VW$_{2}$Se$_{2}$S$_{4}$ (No. 156); r2SCAN+rVV10 (remark: has imaginary modes; may be too low, without LO-TO splitting); phonon cut-off frequency ν$_{max}$: 433 cm^-1
Na$_{2}$ScBiS$_{4}$ (No. 10); DFT (r2SCAN) (remark: doubtful); reciprocal of the direction-averaged inverse hole effective mass: 0.821 m₀